Computed values

GGA-PBEsol run on tetragonal RbK2ReO4 (space group I-4), +1.6% biaxial strain in the (001) plane finished: min. optical phonon freq. at Γ (imag. as negative) = 80.30 cm^-1
r2SCAN+U run on cubic Cr3B7O13Cl finished: elastic shear modulus = 103 GPa, Young's modulus E = 256 GPa, lateral contraction ratio ν = 0.25, calculated density = 3.55 g/cm^3, bulk modulus = 171 GPa, universal anisotropy index (5G_V/G_R + K_V/K_R − 6) = 0.22
r2SCAN+U run on trigonal TlPbCeBr6 (space group P-31c) finished: formation energy relative to the convex hull = 28 meV atom⁻¹, calculated density = 4.75 g/cm^3
RPA@r2SCAN run on rhombohedral Li3MoO3F3 (space group R3) finished: ΔH_f = -2.61 eV atom⁻¹
r2SCAN+DMFT at 600 K with a fixed double counting run on monoclinic ZrNb5C6 (space group C2/m) finished: percentage of magnetic-ion-derived states at the poorer edge of the DMFT gap E_g, reported as 0 if E_g is zero or set by a wide band = 0.00 %
r²SCAN run on orthorhombic ScFe10Si2 (space group Immm) finished: g(E_F) = 0.54 per eV per atom
r²SCAN run on FeZn3 (space group P63/mmc) finished: reflection dip wavelength λ_dip = 430 nm, reflectance R(λ_dip) = 50 %
r2SCAN+U run on triclinic Ba2Cu2Te4O11Br2 (space group P-1) finished: ⟨V_Bader⟩(Ba) = 23.5 Å³, ⟨V_Bader⟩(Cu) = 11.5 Å³, ⟨V_Bader⟩(Te) = 18.9 Å³, ⟨V_Bader⟩(Br) = 36.3 Å³, ⟨V_Bader⟩(O) = 14.3 Å³
r²SCAN run on LiCu2BP2O8(OH)2 (space group C2/c) finished: formation energy relative to the convex hull = 8 meV atom⁻¹, energy of cohesion = 4.96 eV atom⁻¹, calculated density = 3.52 g/cm^3 [measured: LiCu2BP2O8(OH)2 (monoclinic): density = 3.528 g/cm³ (single crystal, X-ray density)]
HSE06+BSE run on rhombohedral magnesium hafnate (space group R3c) finished: electron–hole binding energy of the lowest direct excitonic state = 1.110 eV, E_X (lowest bright state) = 6.010 eV, 589 nm refractive index with excitonic contributions included = 1.973
r²SCAN run on rhombohedral BaSrNH (space group R3m) finished: atomic volume = 21.8 A^3/atom
TM run on rhombohedral MgSc2Hf (space group R-3m) (remark: doubtful: it includes the strain energy of another functional's geometry) finished: ΔH_f = 0.02 eV atom⁻¹